Computed values

formula & space group & system & method & remark & result \\
\hline
NbOsB & Pbam & - & DFT-r2SCAN & - & energy above the convex hull 0.0 meV atom⁻¹; crystal binding energy relative to isolated atoms 7.51 eV/atom; DOS at the Fermi level 0.33 per eV per atom; Sommerfeld constant without mass enhancement 2.34 mJ/(mol K²); crystal density 13.25 g/cc; formation energy E$_f$ calculated with spin–orbit coupling (SOC) -0.581 eV/atom \\
ZrHf$_2$NbN$_4$ & P4/mmm & - & PBEsol+DMFT & - & electronic heat capacity coefficient 6.952 mJ/(mol K²) \\
LuZrTi$_2$P$_2$ & I4mm & - & PBEsol+DMFT & - & electronic heat capacity coefficient 12.876 mJ/(mol K²) \\
hexagonal zinc thioindate (ZnIn2S4) & P$\bar{3}$m1 & - & r2SCAN+rVV10 & - & phonon entropy S$_{ph}$(50 K) 35.0 J/(mol K); phonon entropy S$_{ph}$(100 K) 86.1 J/(mol K); phonon entropy S$_{ph}$(200 K) 171.5 J/(mol K); phonon entropy S$_{ph}$(298 K) 233.1 J/(mol K); phonon entropy S$_{ph}$(600 K) 349.3 J/(mol K); phonon entropy S$_{ph}$(1000 K) 436.8 J/(mol K) \\
HfNbAg(001) surface & P4/nmm & 9.6 Å film & PBEsol+DMFT & - & electronic heat capacity coefficient 13.911 mJ/(mol K²) \\
GdPd$_2$Si$_2$ & Fmmm & - & PBEsol+DMFT & - & electronic heat capacity coefficient 4.880 mJ/(mol K²) \\
NiIrO4 & Cmmm & - & r2SCAN+U & - & energy above the convex hull 0.0 meV atom⁻¹; DOS at the Fermi level 0.26 per eV per atom; Sommerfeld constant without mass enhancement 3.60 mJ/(mol K²); crystal density 8.42 g/cc; formation energy E$_f$ calculated with spin–orbit coupling (SOC) -1.025 eV/atom \\
La$_4$Mg & I4/m & - & DFT-r2SCAN & - & energy above the convex hull 38 meV atom⁻¹; crystal binding energy relative to isolated atoms 3.51 eV/atom; DOS at the Fermi level 1.23 per eV per atom; Sommerfeld constant without mass enhancement 14.45 mJ/(mol K²); crystal density 5.64 g/cc \\
Y$_4$ZnSb & F$\bar{4}$3m & - & DFT-r2SCAN & - & energy above the convex hull 80 meV atom⁻¹; crystal binding energy relative to isolated atoms 3.96 eV/atom; DOS at the Fermi level 0.68 per eV per atom; Sommerfeld constant without mass enhancement 9.60 mJ/(mol K²); crystal density 5.36 g/cc; formation energy E$_f$ calculated with spin–orbit coupling (SOC) -0.548 eV/atom \\
aluminum barium lanthanum silicon oxide glass (Al$_{0.34}$Ba$_{0.3}$La$_{0.28}$Si$_{0.08}$O$_{1.39}$) & - & - & r2SCAN+rVV10 & a learned potential made the glass & phonon entropy at room temperature 2.77 k_B per atom; vibrational zero-point energy 66.2 meV atom⁻¹ \\
Sc5Ag2 & Ibam & - & DFT-r2SCAN & - & energy above the convex hull 70 meV atom⁻¹; crystal binding energy relative to isolated atoms 3.79 eV/atom; DOS at the Fermi level 0.77 per eV per atom; Sommerfeld constant without mass enhancement 12.67 mJ/(mol K²); crystal density 4.69 g/cc \\
Ta2CrFe & P4/mmm & - & DFT-r2SCAN & - & energy above the convex hull 56 meV atom⁻¹; crystal binding energy relative to isolated atoms 6.01 eV/atom; DOS at the Fermi level 0.69 per eV per atom; Sommerfeld constant without mass enhancement 6.52 mJ/(mol K²); crystal density 13.6 g/cc; formation energy E$_f$ calculated with spin–orbit coupling (SOC) -0.008 eV/atom \\
RuFeP2 & P21/m & - & PBEsol+DMFT & - & electronic heat capacity coefficient 8.448 mJ/(mol K²) \\
Ba2HOBr & P3m1 & - & r2SCAN+rVV10 & - & phonon entropy S$_{ph}$(50 K) 27.0 J/(mol K); phonon entropy S$_{ph}$(100 K) 68.0 J/(mol K); phonon entropy S$_{ph}$(200 K) 126.0 J/(mol K); phonon entropy S$_{ph}$(298 K) 164.5 J/(mol K); phonon entropy S$_{ph}$(600 K) 242.0 J/(mol K); phonon entropy S$_{ph}$(1000 K) 302.5 J/(mol K) \\
LiCoAs & P4/nmm & - & DFT-r2SCAN & - & phonon entropy S$_{ph}$(50 K) 5.1 J/(mol K); phonon entropy S$_{ph}$(100 K) 20.4 J/(mol K); phonon entropy S$_{ph}$(200 K) 53.7 J/(mol K); phonon entropy S$_{ph}$(298 K) 79.2 J/(mol K); phonon entropy S$_{ph}$(600 K) 128.4 J/(mol K); phonon entropy S$_{ph}$(1000 K) 166.2 J/(mol K) \\
Gd2Co3Ga9 & Cmcm & - & DFT-r2SCAN & - & energy above the convex hull 1 meV atom⁻¹; crystal binding energy relative to isolated atoms 3.85 eV/atom; DOS at the Fermi level 0.35 per eV per atom; Sommerfeld constant without mass enhancement 11.6 mJ/(mol K²); crystal density 8.53 g/cc \\
Zr$_5$Sn$_3$P & P6$_3$/mcm & - & DFT-r2SCAN & - & phonon entropy S$_{ph}$(50 K) 26.1 J/(mol K); phonon entropy S$_{ph}$(100 K) 98.1 J/(mol K); phonon entropy S$_{ph}$(200 K) 218.7 J/(mol K); phonon entropy S$_{ph}$(298 K) 299.7 J/(mol K); phonon entropy S$_{ph}$(600 K) 451.8 J/(mol K); phonon entropy S$_{ph}$(1000 K) 565.2 J/(mol K) \\
Pt3Ni4 & Immm & (010) surface, 3.6 Å film & PBEsol+DMFT & - & electronic heat capacity coefficient 152.11 mJ/(mol K²) \\
LaFeGe$_3$ & I4mm & -1.5% biaxial strain in the (001) plane & PBEsol+DMFT & - & electronic heat capacity coefficient 6.410 mJ/(mol K²) \\
MnNi$_2$Ga$_3$ & P4/mmm & - & DFT-r2SCAN & - & energy above the convex hull 75 meV atom⁻¹; crystal binding energy relative to isolated atoms 3.82 eV/atom; DOS at the Fermi level 0.39 per eV per atom; Sommerfeld constant without mass enhancement 5.52 mJ/(mol K²); crystal density 8.36 g/cc \\
Ag$_4$Au$_4$Al & I4/mmm & - & DFT-r2SCAN & - & energy above the convex hull 37 meV atom⁻¹; crystal binding energy relative to isolated atoms 3.31 eV/atom; DOS at the Fermi level 0.27 per eV per atom; Sommerfeld constant without mass enhancement 5.67 mJ/(mol K²); crystal density 13.46 g/cc; formation energy E$_f$ calculated with spin–orbit coupling (SOC) -0.119 eV/atom \\
Tl$_3$ScCr$_2$Se$_6$ & C2/m & - & DFT-r2SCAN & - & energy above the convex hull 23 meV atom⁻¹; crystal binding energy relative to isolated atoms 3.65 eV/atom; DOS at the Fermi level 0.04 per eV per atom; Sommerfeld constant without mass enhancement 1.1 mJ/(mol K²); crystal density 7.00 g/cc; formation energy E$_f$ calculated with spin–orbit coupling (SOC) -0.910 eV/atom \\
FeNi$_3$ & P6$_3$/mmc & - & DFT-r2SCAN & - & C$_V$ at 50 K 12.8 J/(mol K); C$_V$ at 100 K 49.6 J/(mol K); C$_V$ at 200 K 82.0 J/(mol K); C$_V$ at 298 K 91.2 J/(mol K); C$_V$ at 600 K 97.6 J/(mol K); C$_V$ at 1000 K 98.8 J/(mol K) \\
In4AlAs5 & I-4m2 & - & PET-OMAD-S (machine-learned potential) & - & lowest optical phonon frequency at Γ (imaginary shown as negative) 42.51 cm-1; average linear thermal expansion coefficient at room temperature 4.294 ×10⁻⁶ K⁻¹; mode-averaged Grüneisen parameter at room temperature 0.491; C$_P$(T = 300 K) 235.7 J/(mol K); S(298.15 K) 381.0 J/(mol K) \\